Calculated properties

[PET-OMAD-S (machine-learned potential)] La3NAs2 (space group Immm): cell volume V (12 atoms) = 302.0 Å³
[DFT-PBEsol] SrGeO2 (space group Pmmn): cell volume = 151.5 Å³, number of atoms in the cell = 8